Task: estimate the r²SCAN, on the structure from r²SCANh result for pyrochlore Hg2Nb2O7.
Answer: ε∞ (r2SCAN) 6.85